Simulation summary

a fit to the RPA's screening (on r2SCAN's bands) gives Rb$_2$SeCl$_6$ (Fm$\bar{3}$m) an inverse screening radius of 1.25 Å⁻¹.